Simulation summary

crystal & symmetry & case & theory & remark & ΔE_f [eV/atom] \\
\hline
NaP7 & I41/acd & - & DFT (r2SCAN) & - & -0.21 \\
cubic potassium hexaboride (KB6) & Pm-3m, #221 & - & HSE06+D3 & - & -0.01 \\
orthorhombic lithium gallium disulfide (LiGaS2) & Pna21, #33 & - & hybrid DFT (HSE06) & - & -1.15 \\
rhombohedral CaGa2Bi2O7 & R32, #155 & - & r2SCAN+D3(BJ) & doubtful: it includes the strain energy of another functional's geometry & -1.93 \\
orthorhombic YThPd2 & Amm2, #38 & - & DFT (r2SCAN) & - & -0.86 \\
triclinic Sc4Hf3Zr3Co4 & P-1, #2 & - & mBEEF & doubtful: it includes the strain energy of another functional's geometry & -0.22 \\
orthorhombic CdAlSbTe & Pmm2, #25 & without spin polarization & r2SCAN+rVV10 & - & -0.36 \\
monoclinic Sr4GaSn & C2/c, #15 & - & DFT (r2SCAN) & - & -0.48 \\
orthorhombic HfTi3N4 & Cmmm, #65 & - & DFT (r2SCAN) & - & -1.91 \\
tetragonal CaAg4Zn2 & I4/mmm, #139 & - & N12 & - & -0.13 \\
tetragonal LiAgGa2Po4 & I-4, #82 & - & HSE06+D3 & - & -0.28 \\
orthorhombic Nb8Mo6IrRu & Fmmm, #69 & - & MS1 & doubtful: it includes the strain energy of another functional's geometry & -0.24 \\